Computed values

| Compound | Space group | System | Theory | Remark | Result |
|---|---|---|---|---|---|
| SnCoFeTa | No. 216 | - | r2SCAN | - | electronic density of states N(E$_F$) with SO coupling 0.24 per eV per atom |
| AcH$_2$ (110) [Fm$\bar{3}$m]/NaBr (110) [Fm$\bar{3}$m] interface | - | - | r2SCAN+rVV10 | this method failed a lab check: work of separation | work of separation (WoS) 0.826 J/m2 |
| Ta$_5$Nb$_3$ | No. 123 | - | MACE-MPA-0 (machine-learned potential) | - | wavenumber of the lowest-lying optical phonon at the Brillouin zone centre (negative if imaginary) 32.79 1/cm |
| Al$_5$Ni | No. 164 | - | rSCAN | - | density of states within about 0.2 eV of the Fermi energy 0.366 states/eV per atom |
| ScLaTe$_2$ | No. 166 | - | r2SCAN+rVV10 | - | E$_f$ -1.55 eV atom⁻¹ |
| C8H17N3O4S2 | P21 | - | r2SCAN+rVV10 | - | average Bader charge of C 0.26 e; average Bader charge of H 0.09 e; average Bader charge of O -1.41 e; average Bader charge of N -1.48 e; average Bader charge of S 3.18 e |
| Cs$_2$O$_8$IBr | No. 119 | - | r2SCAN | - | maximum zone-centre vibrational frequency of the computational cell 891.0 1/cm |
| GdP$_5$ | No. 11 | - | r2SCAN | - | C$_{11}$ 105 GPa; C$_{12}$ 38.3 GPa; C$_{13}$ 35.2 GPa; C$_{22}$ 172 GPa; C$_{23}$ 35.8 GPa; C$_{33}$ 141 GPa |
| GaPt$_2$Sc | No. 123 | - | HSE12 | - | computed VBM–CBM gap 0.00 eV |
| TaNbInC | P-3m1 | - | r2SCAN | - | ρλ along the worst axis 25.1 ×10⁻¹⁶ Ω m² |
| TaGa$_2$SbO$_8$ | No. 65 | free holes | HSE06+SOC | - | thermoelectric power (TEP) at 300 K with doping of 1e+18 per cubic centimetre 552 μV K⁻¹; thermoelectric power (TEP) at 300 K with doping of 1e+19 per cubic centimetre 355 μV K⁻¹; thermoelectric power (TEP) at 300 K with doping of 1e+20 per cubic centimetre 171 μV K⁻¹; thermoelectric power (TEP) at 300 K with doping of 1e+21 per cubic centimetre 51 μV K⁻¹ |
| C$_7$H$_4$BrNO$_3$ | No. 14 | - | HSE06 | - | computed minimum direct band gap 3.58 eV; computed energy gap including spin-orbit interaction 3.46 eV |
| Pt$_4$Ru$_2$W | No. 12 | - | r2SCAN | - | R(450 nm) 68 %; R(550 nm) 68 %; R(633 nm) 70 %; R(650 nm) 71 % |
| AgPdSb$_4$ | No. 14 | - | r2SCAN | - | main component V$_{zz}$ of the EFG tensor at Pd -1.81 ×10²¹ V/m²; asymmetry parameter of the electric field gradient at Pd 0.16; Pd quadrupolar coupling magnitude 28.9 MHz; highest Pd NQR frequency 8.61 MHz; main component V$_{zz}$ of the EFG tensor at Ag 0.62 ×10²¹ V/m²; asymmetry parameter of the electric field gradient at Ag 0.16 |
| La4Sb2PS | P2/m | - | r2SCAN+rVV10 | - | interband ε$_2$ at 3 eV 9.1; interband ε$_2$ at 5 eV 7.5 |
| Bi$_2$K$_5$Sb$_2$ | No. 12 | - | G0W0 from r2SCAN | - | G0W0 quasiparticle lifetime of electrons 2 eV above the Fermi level 3.1 fs; G0W0 electron inelastic scattering length at 2 eV 0.83 nm; G0W0 electron inelastic scattering length at 5 eV 0.6 nm; hot-hole lifetime at 2 eV (G0W0) 1.2 fs; hole λ$_{inel}$ (2 eV, G₀W₀) 0.3 nm |
| MgCd2S2Te | P3m1 | at 6 GPa | HSE06 | - | wavenumber of the lowest-lying optical phonon at the Brillouin zone centre (negative if imaginary) 24.07 1/cm |
| Ga$_2$Zr$_4$CN | No. 164 | - | r2SCAN | - | shear modulus 96.3 GPa; Young's modulus 236 GPa; Poisson's ratio ν 0.23; theoretical density 6.65 g/cm^3; bulk modulus B 144 GPa; universal anisotropy 0.04 |
| AlIn$_7$P$_8$ | No. 216 | - | strained cells' levels (r2SCAN, without spin-orbit coupling) | - | conduction-band deformation potential 6.4 eV |
| MnP2O8 | C2/c | - | r2SCAN+U | - | average Mn vibrational frequency ω$_{av}$ 350 1/cm; average P vibrational frequency ω$_{av}$ 629 1/cm; average O vibrational frequency ω$_{av}$ 523 1/cm |
| CuTi$_3$O | No. 63 | - | r2SCAN | - | C$_{44}$ 84.9 GPa; C$_{55}$ 94.8 GPa; C$_{66}$ 110 GPa |
| BeZrB | No. 194 | - | r2SCAN | - | r2SCAN square-wire resistivity ρ (w = 8 nm, T = 300 K) 24.5 uOhm cm |
| WRh2Pt6 | P42/mnm | - | r2SCAN | - | electronic density of states N(E$_F$) with SO coupling 0.97 per eV per atom; E$_{coh}$ (SOC) 5.67 eV atom⁻¹ |
| CuPd$_2$La$_3$ | No. 11 | - | r2SCAN | - | intraband plasma frequency 2.55 eV; root mean square (RMS) electron velocity on the Fermi surface 2.90 ×10⁵ m/s; ρλ 23.9 ×10⁻¹⁶ Ω m²; minimum plasma frequency 2.36 eV; Drude plasma energy (maximum over directions) 2.83 eV; ρλ product along the best axis 19.9 ×10⁻¹⁶ Ω m² |
| Sb$_2$S$_2$Se | No. 58 | - | PBEsol | - | maximum zone-centre vibrational frequency of the computational cell 241.5 1/cm |
| Ga$_2$Ti$_3$Hf | No. 26 | neutral native titanium interstitial (Ti$_{i}$), simulation box of 24 atoms | HSE06 | - | density of states within about 0.4 eV of the Fermi energy 0.626 states/eV per atom |
| Bi6IrO12(11-20) surface | #148 | - | r2SCAN | - | γ$_{surf}$ 0.30 J/m2 |
| CsCl-type RuYb | - | recoil-free γ-ray resonance absorption by ruthenium-99 | r2SCAN | - | Ru Mössbauer isomer shift with respect to ruthenium metal -0.21 mm/s; quadrupolar coupling constant at the Ru nucleus 0.00 mm/s |
| Zn$_3$Pd$_2$Ba$_2$ | No. 12 | - | r2SCAN | - | ħω_p (intraband, unscreened) 3.63 eV; minimum principal-axis bare plasma energy ħω_p,min 3.07 eV; lowest bulk plasmon energy 8.27 eV; −Re(ε)/Im(ε) at a wavelength of 633 nm 0.57; solar absorptance α$_s$ (opaque) 41 %; visible transmittance T$_{vis}$ at a film thickness of 10 nm 39 % |
| Rh$_2$NiW | No. 59 | - | r2SCAN | - | CIE 1976 lightness 82; redness (a*) 1; CIELAB b* (+ yellow, − blue) -3; chroma in the CIE L*a*b* colour space 3 |
| manganese hydrazinium sulfate | No. 2 | - | HSE06 | - | computed VBM–CBM gap 5.74 eV |
| CsCuS4 | P212121 | - | r2SCAN+rVV10 shifted to the HSE06 gap | - | static refractive index n(0) 2.29; ε$_∞$ 5.25; optical constant n at 589 nm 2.47; birefringence Δn at long wavelengths 0.498; Δn at 589 nm 0.668; V$_d$ 7.2 |